First-principles data

hybrid DFT (HSE06) predicts that Sr5Cr5O14 (R-3m) has a magnitude of the largest Cr magnetic moment within atomic spheres of 2.34 μB.

DFT (r2SCAN) gives Pt6Cu5 (P-1) a 5d orbital population per Pt atom (occupied states) of 9.1, a normalized first moment of the occupied Pt 5d projected density of states about EF of -3.24 eV, a 3d orbital population per Cu atom (occupied states) of 9.7 and a normalized first moment of the occupied Cu 3d projected density of states about EF of -2.41 eV.

DFT (r2SCAN) gives BaCu2V2O8 (I-42d) an electron density-of-states effective mass of 16 m_0, a NC (300 K) of 1.7e+21 cm^-3, a gap to the next-higher conduction band in the same spin channel of 0.00 eV, a mh of 19 m_0, an effective hole mass for density of states calculations of 13 m_0 and a NV (300 K) of 1.2e+21 cm^-3.

DFT (r2SCAN) gives LaV3O9 (C2221) a phonon frequency ω of the mode with the highest Raman intensity of 995 cm-1, an area fraction of the most intense Raman line in per cent of 22, a scattering efficiency of the most intense Raman band of 350 ×10⁻⁹ per cm per sr, a sum of the scattering efficiencies of all Raman lines of 1600 ×10⁻⁹ per cm per sr and an average electronic dielectric constant of 3.67.

DFT (r2SCAN) predicts that Hf₃NiAu₂Al₃ (P6̄2m) (remark: metallic, and in good metals electrons carry most of the heat) has a Pugh ratio (K/G) of 2.07, a vl of 4.73 km s⁻¹, a shear sound velocity of 2.56 km s⁻¹, a Debye sound velocity vD of 2.86 km s⁻¹, a characteristic Debye temperature Θ of 329 K and a glass limit of κ_lat of 0.82 W m⁻¹ K⁻¹.

In experiments on unstrained ZnTiO3 (R-3), the band gap is 3.06 eV. hybrid DFT (HSE06) predicts that LiNbO3-type zinc metatitanate (-3% uniaxial strain along [0001]) has a computed smallest valence-to-conduction band gap at the same k-point of 4.652 eV.

DFT (r2SCAN) predicts that Ru3Ir5 (I-4m2) has a ⟨V_Bader⟩(Ru) of 12.7 Å3 and a ⟨V_Bader⟩(Ir) of 14.7 Å3.

r2SCAN+D4 gives LaPt (Cmcm) a volume per atom of 25.1 Å3/atom.

DFT (r2SCAN) gives YbNbF₇ (P2₁/m) a N(EF) of 0.81 per eV per atom.

DFT (r2SCAN) gives Al3P2As (P3m1) (at 1 GPa) a softest optical mode frequency at q = 0 (negative if unstable) of 83.03 cm-1, a direction-averaged lattice contribution to the thermal conductivity at 300 K of 60.90 W m⁻¹ K⁻¹, a lattice thermal conductivity perpendicular to the c axis at 300 K of 69.53 W m⁻¹ K⁻¹, a κL along the c axis at 300 K of 43.65 W m⁻¹ K⁻¹ and a mean phonon thermal conductivity κph at 300 K, excluding phonon-isotope scattering of 60.90 W m⁻¹ K⁻¹.

DFT (r2SCAN) predicts that Ca₄Pd₅P₅ (Cmcm) has a formation energy of -1.07 eV atom⁻¹.

DFT (r2SCAN) predicts that La3Ce2PuN6 (C2/m) has a first-neighbor distance r(Pu–N) of 2.48 Å, a first-neighbor distance r(Ce–N) of 2.50 Å and a first-neighbor distance r(La–N) of 2.64 Å.

r2SCAN+rVV10 gives Cd₃In₂Cl₈ (C2/m) a mean atoms-in-molecules (AIM) charge on Cd of 1.22 e, a mean atoms-in-molecules (AIM) charge on In of 0.83 e and a mean atoms-in-molecules (AIM) charge on Cl of -0.66 e.

DFT (r2SCAN) predicts that MgAl₂B₂₈ (P1) has a 3p orbital population per Al atom (occupied states) of 1.3, a normalized first moment of the occupied Al 3p projected density of states about the VBM of -7.78 eV, a 2p orbital population per B atom (occupied states) of 2.5 and a normalized first moment of the occupied B 2p projected density of states about the VBM of -4.94 eV.

DFT (r2SCAN) predicts that a neutral Si-site vacancy (V(Si)) in LaRuSi (P4/nmm) (Si-rich) has an unrelaxed defect formation energy of 4.35 eV and a ΔM_tot of 0.0 μB.

r2SCAN+U gives NiTe₂O₅ (Pnma) a net magnetic moment μ of 0.00 Bohr magnetons per atom.

r2SCAN with HSE06 band edges gives a Sr-site vacancy (V(Sr)) in Sr₂Al₆O₁₁ (Pnnm) (site 4g at 0.04 0.15 0, in the growth that favours it most) (remark: further charges may be stable) a defect formation energy E^f for a mid-gap Fermi level of 0.74 eV.

r2SCAN, from the elastic constants predicts that Li2BaMg(PO4)2 (P-3) has a polycrystalline longitudinal sound velocity of 6.76 km s⁻¹, a polycrystalline transverse sound velocity of 3.96 km s⁻¹ and a Debye temperature θD calculated from elastic constants of 584 K.

hybrid DFT (HSE06) predicts that Mg4Ta2Pd3Pt3 (P4/mmm) (1 + 1 superlattice) has a volume per atom of 15.7 Å3/atom.

DFT (r2SCAN) gives La2Fe2O3S2 (I4/mmm) (remark: without LO-TO splitting) a maximum zone-center phonon frequency (no LO-TO splitting) of 474 cm-1.

DFT (r2SCAN) predicts that Co₄Ga (I4/m) has a DOS within ~0.2 eV of EF of 0.680 states/eV per atom, a spin polarization around the Fermi energy of -55.31 % and a maximum spin magnetic moment on a single atom of 1.770 μB.

DFT (r2SCAN) predicts that Nb₄InSiC₂ (P6̄m2) has a first-neighbor distance r(Nb–C) of 2.19 Å, a first-neighbor distance r(Nb–Si) of 2.65 Å and a first-neighbor distance r(Nb–In) of 3.03 Å.

r2SCAN+rVV10 gives C₁₆H₁₆CdN₆O₈ (P1̄) an E_hull of 371 meV per atom, an E_coh of 4.78 eV atom⁻¹ and a crystallographic density Dx of 2.07 g/cm^3.

r2SCAN+rVV10 predicts that IrSb (P6₃/mmc) (no spin) has a crystallographic density Dx of 13.48 g/cm^3, an E_coh of 5.42 eV atom⁻¹ and a Fermi-level density of states of 0.439 per eV per atom.

hybrid DFT (HSE06) predicts that Li₂PbPaCl₈ (P1̄) has a computed minimum direct band gap of 3.31 eV.

DFT (r2SCAN) gives TiPt₂Zn (Pmmn) a plasma energy ħω_p of 4.20 eV, a Fermi velocity vF (rms) of 5.40 ×10⁵ m/s, a bulk resistivity × electron mean free path of 15.6 ×10⁻¹⁶ Ω m², a minimum plasma frequency of 3.10 eV, a largest principal value of ωp of 5.12 eV and a product of bulk resistivity and mean free path (ρ0λ) along the optimal axis of 10.6 ×10⁻¹⁶ Ω m².

DFT (r2SCAN) predicts that CaAg2 (Imma) has a hyperbolic spectral bandwidth Δ(ħω) of 0.00 eV and an interband ε2 averaged over 800–2500 nm of 25.

vdW-DF2 gives Zr₂MoPd (P4/mmm) a DOS within ~0.2 eV of EF of 0.669 states/eV per atom and an average Fermi velocity of 3.644 10⁵ m/s.

DFT (r2SCAN) predicts that Sr2Ir4Ga3Sn (P-4m2) has a zz component of the Sr electric-field-gradient tensor in its principal axis system of 0.84 ×10²¹ V/m², an EFG asymmetry parameter η at the Sr site of 0.04, an unsigned quadrupole coupling constant (QCC) of Sr of 6.19 MHz, a highest-frequency Sr NQR line of 1.03 MHz, a zz component of the Sn electric-field-gradient tensor in its principal axis system of -5.74 ×10²¹ V/m² and an EFG asymmetry parameter η at the Sn site of 0.00.

r2SCAN+rVV10 predicts that NaAlPo2 (I4/mcm) has an electron density-of-states effective mass of 0.27 m_0, a NC (300 K) of 3.5e+18 cm^-3, an energy difference between the first and second conduction bands of 1.51 eV, a mh of 0.50 m_0, an effective hole mass for density of states calculations of 1.6 m_0 and a NV (300 K) of 5.2e+19 cm^-3.

PET-OMAD-S (machine-learned potential) predicts that ZrAuAl (P6₃/mmc) (-3% uniaxial strain along [11-20]) has a softest optical mode frequency at q = 0 (negative if unstable) of -76.45 cm-1.

r2SCAN+SOC gives La₁₂MgCo₆ (Im3̄) a Co orbital magnetic moment (spin quantization axis along b) of 0.039 μB, an orbital magnetic moment of lanthanum with spins along c of -0.004 μB and an orbital magnetic moment of cobalt with spins along c of 0.039 μB.